First-principles data

Within r2SCAN+rVV10, SnTe2 (I4/mcm) is found to have a ΔE<sub>f</sub> of -0.11 eV atom⁻¹.
AgNiSn<sub>6</sub> (P3, trigonal) was studied in DFT-LDA (remark: doubtful: it includes the strain energy of another functional's geometry), where its ΔE<sub>f</sub> equals 0.10 eV atom⁻¹.
Within r2SCAN meta-GGA, Nb<sub>14</sub>TaZn (P4/mmm, tetragonal) is found to have a ΔE<sub>f</sub> of 0.00 eV atom⁻¹.
S<sub>4</sub>Tl<sub>3</sub>V (I-43m, cubic) was studied in r2SCAN+rVV10, where its ΔE<sub>f</sub> equals -0.72 eV atom⁻¹.
Within AM05, ordered Mo<sub>0.4</sub>W<sub>0.6</sub>C (Amm2, orthorhombic) (remark: doubtful: it includes the strain energy of another functional's geometry) is found to have a ΔE<sub>f</sub> of -0.22 eV atom⁻¹.
Experiment gives BMn (Pnma) a formation enthalpy of -75.3 kJ/mol (298 K). Within r2SCAN meta-GGA, beta-BMn is found to have a ΔE<sub>f</sub> of -0.47 eV atom⁻¹.
Within r2SCAN+rVV10, KGeAsSe3 (P21/m) is found to have a ΔE<sub>f</sub> of -0.52 eV atom⁻¹.
MnO<sub>3</sub>Zn (Pnma, orthorhombic) was studied in r2SCAN+U, where its ΔE<sub>f</sub> equals -1.73 eV atom⁻¹.
Within r2SCAN meta-GGA, Al3CePd2 (#191) is found to have a ΔE<sub>f</sub> of -0.86 eV atom⁻¹.
AlCuGa<sub>2</sub> (P2<sub>1</sub>/m, monoclinic) was studied in r2SCAN meta-GGA, where its ΔE<sub>f</sub> equals 0.00 eV atom⁻¹.
Ba<sub>2</sub>GaSe<sub>4</sub> (P2<sub>1</sub>/c, monoclinic) was studied in PBE+D3, where its ΔE<sub>f</sub> equals -1.47 eV atom⁻¹.
Within GGA-PBEsol, MoAu3Zn2 (P4/mmm) is found to have a ΔE<sub>f</sub> of -0.05 eV atom⁻¹.